DFT results

According to r2SCAN+U, tavorite LiFe(SO4)F (space group P-1) has an electron density-of-states effective mass of 28 m_0, a 300 K effective density of conduction-band states NC of 3.8e+21 cm^-3, a splitting between the lowest CB and the next like-spin CB of 0.19 eV, a hole density-of-states effective mass of 25 m_0, an effective density of states for holes at T = 300 K of 3.1e+21 cm^-3 and an energy separation to the next valence band of the same spin of 0.05 eV.
According to DFT (r2SCAN), AlCr2Fe (space group F-43m, cubic) has an electron density-of-states effective mass of 2.7 m_0, a 300 K effective density of conduction-band states NC of 1.1e+20 cm^-3, a splitting between the lowest CB and the next like-spin CB of 0.50 eV, an E_CBM(opposite spin) − E_CBM of 0.47 eV, a mh of 2.4 m_0 and a hole density-of-states effective mass of 8.0 m_0.
According to r2SCAN+rVV10, Au2I4Zn (space group I-42m, tetragonal) has an electron density-of-states effective mass of 0.19 m_0, a 300 K effective density of conduction-band states NC of 2.2e+18 cm^-3, an energy separation between the two lowest conduction bands of 1.52 eV, a mh of 0.79 m_0, a hole density-of-states effective mass of 1.3 m_0 and an effective density of states for holes at T = 300 K of 3.8e+19 cm^-3.
At the r2SCAN+rVV10 level, Na2SiTe4Zn (space group I-42m, tetragonal) shows an electron density-of-states effective mass of 0.28 m_0, a 300 K effective density of conduction-band states NC of 3.7e+18 cm^-3, an energy separation between the two lowest conduction bands of 2.40 eV, a mh of 0.57 m_0, a hole density-of-states effective mass of 1.7 m_0 and an effective density of states for holes at T = 300 K of 5.6e+19 cm^-3.
According to DFT (r2SCAN), BaLu2PdO5 (space group P4/mbm) has an electron density-of-states effective mass of 8.1 m_0, a 300 K effective density of conduction-band states NC of 5.7e+20 cm^-3, an energy separation between the two lowest conduction bands of 0.00 eV, a mh of 2.9 m_0, a hole density-of-states effective mass of 4.3 m_0 and an effective density of states for holes at T = 300 K of 2.2e+20 cm^-3.
According to r2SCAN+rVV10, C16H15NO5 (space group P2_1, monoclinic) has an electron density-of-states effective mass of 8.7 m_0, a 300 K effective density of conduction-band states NC of 6.4e+20 cm^-3, an energy separation between the two lowest conduction bands of 0.00 eV, a mh of 7.0 m_0, a hole density-of-states effective mass of 5.6 m_0 and an effective density of states for holes at T = 300 K of 3.3e+20 cm^-3.
At the r2SCAN+rVV10 level, C11H14N4O2 (space group P1, triclinic) shows an electron density-of-states effective mass of 11 m_0, a 300 K effective density of conduction-band states NC of 8.6e+20 cm^-3, an energy separation between the two lowest conduction bands of 0.05 eV, a mh of 11 m_0, a hole density-of-states effective mass of 9.9 m_0 and an effective density of states for holes at T = 300 K of 7.8e+20 cm^-3.
According to r2SCAN+rVV10, Cl6LiThTl (space group P-31c, trigonal) has an electron density-of-states effective mass of 26 m_0, a 300 K effective density of conduction-band states NC of 3.3e+21 cm^-3, an energy separation between the two lowest conduction bands of 0.00 eV, a mh of 0.96 m_0, a hole density-of-states effective mass of 0.93 m_0 and an effective density of states for holes at T = 300 K of 2.2e+19 cm^-3.
At the r2SCAN+rVV10 level, CuInSe4Si (space group I-4, tetragonal) shows an electron density-of-states effective mass of 0.22 m_0, a 300 K effective density of conduction-band states NC of 2.5e+18 cm^-3, an energy separation between the two lowest conduction bands of 1.21 eV, a mh of 1.0 m_0, a hole density-of-states effective mass of 1.8 m_0 and an effective density of states for holes at T = 300 K of 6.1e+19 cm^-3.
At the r2SCAN+rVV10 level, C7H8Cl3N (space group P2_1/c, monoclinic) shows an electron density-of-states effective mass of 7.0 m_0, a 300 K effective density of conduction-band states NC of 4.7e+20 cm^-3, an energy separation between the two lowest conduction bands of 0.00 eV, a mh of 19 m_0, a hole density-of-states effective mass of 10 m_0 and an effective density of states for holes at T = 300 K of 8e+20 cm^-3.
At the r2SCAN+rVV10 level, C2H4N4O2S2 (space group P2_1/c, monoclinic) shows an electron density-of-states effective mass of 7.2 m_0, a 300 K effective density of conduction-band states NC of 4.8e+20 cm^-3, an energy separation between the two lowest conduction bands of 0.00 eV, a mh of 11 m_0, a hole density-of-states effective mass of 12 m_0 and an effective density of states for holes at T = 300 K of 1.1e+21 cm^-3.
According to DFT (r2SCAN), CeN2TeTh (space group I4mm, tetragonal) has an electron density-of-states effective mass of 26 m_0, a 300 K effective density of conduction-band states NC of 3.3e+21 cm^-3, an energy separation between the two lowest conduction bands of 0.00 eV, a mh of 0.54 m_0, a hole density-of-states effective mass of 2.0 m_0 and an effective density of states for holes at T = 300 K of 7e+19 cm^-3.
At the r2SCAN+U level, Mn9Fe4O24 (space group Cm) shows an electron density-of-states effective mass of 2.4 m_0, a 300 K effective density of conduction-band states NC of 9.6e+19 cm^-3, a splitting between the lowest CB and the next like-spin CB of 0.10 eV, an E_CBM(opposite spin) − E_CBM of 0.07 eV, a mh of 3.0 m_0 and a hole density-of-states effective mass of 2.2 m_0.
According to r2SCAN+rVV10, C16H8N6 (space group P21/c) has an electron density-of-states effective mass of 6.2 m_0, a 300 K effective density of conduction-band states NC of 3.9e+20 cm^-3, an energy separation between the two lowest conduction bands of 0.00 eV, a hole density-of-states effective mass of 19 m_0, an effective density of states for holes at T = 300 K of 2.1e+21 cm^-3 and an energy offset between the first and second valence bands of 0.00 eV.
At the DFT (r2SCAN) level, Cu2O7V2 (space group P-1, triclinic) shows an electron density-of-states effective mass of 9.3 m_0, a 300 K effective density of conduction-band states NC of 7.1e+20 cm^-3, a splitting between the lowest CB and the next like-spin CB of 0.14 eV, a mh of 4.4 m_0, a hole density-of-states effective mass of 5.9 m_0 and an effective density of states for holes at T = 300 K of 3.6e+20 cm^-3.
At the r2SCAN+rVV10 level, GaPaBr6 (space group C2/m) shows an electron density-of-states effective mass of 34 m_0, a 300 K effective density of conduction-band states NC of 5.1e+21 cm^-3, an energy separation between the two lowest conduction bands of 0.12 eV, a mh of 0.96 m_0, an in-plane hole effective mass m*h,∥ of 0.65 m_0 and a hole density-of-states effective mass of 2.2 m_0.
According to r2SCAN+U, MnO6RaSrW (space group F-43m, cubic) has an electron density-of-states effective mass of 3.9 m_0, a 300 K effective density of conduction-band states NC of 2e+20 cm^-3, a splitting between the lowest CB and the next like-spin CB of 0.26 eV, a mh of 10 m_0, a hole density-of-states effective mass of 16 m_0 and an effective density of states for holes at T = 300 K of 1.7e+21 cm^-3.
According to DFT (r2SCAN), Al2BiInS6 (space group C2/c, monoclinic) has an electron density-of-states effective mass of 1.5 m_0, a 300 K effective density of conduction-band states NC of 4.4e+19 cm^-3, an energy separation between the two lowest conduction bands of 0.60 eV, a mh of 1.2 m_0, a hole density-of-states effective mass of 1.3 m_0 and an effective density of states for holes at T = 300 K of 3.9e+19 cm^-3.
At the r2SCAN+rVV10 level, YbOCl (space group R-3m) shows an electron density-of-states effective mass of 14 m_0, a 300 K effective density of conduction-band states NC of 1.3e+21 cm^-3, a splitting between the lowest CB and the next like-spin CB of 0.00 eV, an E_CBM(opposite spin) − E_CBM of 4.02 eV, a mh of 3.8 m_0 and a hole density-of-states effective mass of 2.4 m_0.
According to r2SCAN+rVV10, BaNb2O7Tl2 (space group C2/m, monoclinic) has an electron density-of-states effective mass of 1.5 m_0, a 300 K effective density of conduction-band states NC of 4.8e+19 cm^-3, an energy separation between the two lowest conduction bands of 0.07 eV, a mh of 1.1 m_0, a hole density-of-states effective mass of 1.9 m_0 and an effective density of states for holes at T = 300 K of 6.5e+19 cm^-3.
At the r2SCAN+rVV10 level, Cs2SSe2Sn2 (space group C2/m, monoclinic) shows an electron density-of-states effective mass of 2.5 m_0, a 300 K effective density of conduction-band states NC of 9.9e+19 cm^-3, an energy separation between the two lowest conduction bands of 1.05 eV, a mh of 0.45 m_0, a hole density-of-states effective mass of 0.80 m_0 and an effective density of states for holes at T = 300 K of 1.8e+19 cm^-3.
According to r2SCAN+rVV10, AcIn2LaSe4 (space group P2/m, monoclinic) has an electron density-of-states effective mass of 0.99 m_0, a 300 K effective density of conduction-band states NC of 2.5e+19 cm^-3, an energy separation between the two lowest conduction bands of 0.10 eV, a mh of 0.30 m_0, a hole density-of-states effective mass of 0.31 m_0 and an effective density of states for holes at T = 300 K of 4.3e+18 cm^-3.
At the r2SCAN+U level, Mo2Ni3O11Te (space group C2/m, monoclinic) shows an electron density-of-states effective mass of 11 m_0, a 300 K effective density of conduction-band states NC of 9.7e+20 cm^-3, a splitting between the lowest CB and the next like-spin CB of 0.01 eV, a mh of 6.1 m_0, a hole density-of-states effective mass of 6.3 m_0 and an effective density of states for holes at T = 300 K of 4e+20 cm^-3.
At the r2SCAN+rVV10 level, Br6CdHf (space group P-31c, trigonal) shows an electron density-of-states effective mass of 3.3 m_0, a 300 K effective density of conduction-band states NC of 1.5e+20 cm^-3, an energy separation between the two lowest conduction bands of 0.00 eV, a mh of 3.4 m_0, a hole density-of-states effective mass of 11 m_0 and an effective density of states for holes at T = 300 K of 9.5e+20 cm^-3.